Computed values

Q: What does PBEsol on HSE06 bands + spin-orbit coupling give for electron carriers in 2H-molybdenum(IV) selenide (space group #194)?
A: The transport effective mass along the a axis at 300 K is 0.62 m_0 and the transport effective mass in the c direction at 300 K is 0.54 m_0.